Calculations on Ti₃HfO₈ (P2) with GFN1-xTB (tight binding) yield a unit cell volume of 115.9 Å³ and a number of formula units Z of 1.

With PET-OMat-S (machine-learned potential), we obtain for Ga₄SbAsBi₂ (I4̄) a unit cell volume of 480.4 Å³ and a number of formula units Z of 2.

Calculations on In5Ga2PAs6 (R3m) with DFT-PBEsol yield a volume of the conventional unit cell (hexagonal axes, Z = 3) of 1102 Å³.

Calculations on GaAl6NP6 (Cm) with DFT-r2SCAN yield a unit cell volume of 522.0 Å³ and a number of formula units Z of 2.

With DFT-r2SCAN, we obtain for OsPuMg₂O₈ (Cmmm) a unit cell volume of 279.6 Å³ and a number of formula units Z of 2.

Calculations on PtNbSSe₃ (P3m1) with rVV10 yield a cell volume (6 atoms) of 133.5 Å³ and a volume per atom of 22.26 Å³.

Calculations on CoPdFe (Imm2) with MACE-MPA-0 (machine-learned potential) yield a cell volume of 78.65 Å³ and a number of formula units Z of 2.

With MACE-MPA-0 (machine-learned potential), we obtain for ZnNiS₄ (P2₁/c) a unit cell volume (Z = 2) of 197.1 Å³.

Calculations on HfLi₂TeO₆ (R3) with r2SCAN+rVV10 yield a unit cell volume (hexagonal axes) of 336.0 Å³, a number of atoms in the cell of 30 and a volume per atom of 11.20 Å³.

Calculations on HfSeH₂ (R3m) with DFT-PBEsol yield a unit cell volume (hexagonal axes) of 139.4 Å³ and a number of atoms in the cell of 12.

Calculations on Ru₆WNbSi₄ (I4/mmm) with DFT-PBEsol yield a cell volume (24 atoms) of 315.6 Å³.

With HSE06+D3, we obtain for GaTeCl (P21/m) a unit cell volume (Z = 2) of 190.1 Å³.

Calculations on perovskite LuGaO3 (Pnma) with DFT-PBEsol yield a cell volume V of 213.8 Å³ and a number of formula units Z of 4.

Calculations on ZrNi8 (I4/mmm) with PET-OMat-S (machine-learned potential) yield a unit cell volume of 212.2 Å³ and a number of atoms in the cell of 18.

With DFT-PBE, we obtain for CuLu₂Si₃ (Fmmm) a unit cell volume (48 atoms) of 851.5 Å³ and a volume per atom of 17.74 Å³.

With DFT-PBEsol, we obtain for Sn₄RbP₃O₁₂ (F4̄3c) a volume of the unit cell of 2588 Å³ and a number of formula units Z of 8.

With DFT-PBEsol, we obtain for potassium tungstate (Fd3̄m) a unit cell volume (56 atoms) of 973.2 Å³.

Calculations on BiLiO₂ (P6̄m2) with r2SCAN+D3(BJ) yield a cell volume of 61.27 Å³, a number of formula units Z of 1 and a volume per atom of 15.32 Å³.

With r2SCAN+U, we obtain for NiGe₂O₅ (Pmn2₁) a volume of the conventional unit cell (80 atoms) of 744.0 Å³.

Calculations on MgKBO₃ (P2₁3) with DFT-r2SCAN yield a volume of the conventional unit cell (Z = 4) of 316.3 Å³ and a volume per atom of 13.18 Å³.

With DFT-r2SCAN, we obtain for Tl₂HgPt₃ (P6/mmm) a unit-cell volume (Z = 1) of 129.4 Å³ and a volume per atom of 21.57 Å³.

Calculations on rock-salt PbTe (Fm-3m) with PET-OMAD-S (machine-learned potential) yield a volume of the unit cell of 267.2 Å³, a number of atoms in the cell of 8 and a volume per atom of 33.40 Å³.

Calculations on AgAuSn3 (C2/c) with DFT-r2SCAN yield a unit cell volume of 945.2 Å³, a number of formula units Z of 8 and a volume per atom of 23.63 Å³.

With r2SCAN+rVV10, we obtain for ZrY₂Te₄ (C2/m) a unit cell volume of 435.1 Å³ and a number of atoms in the cell of 14.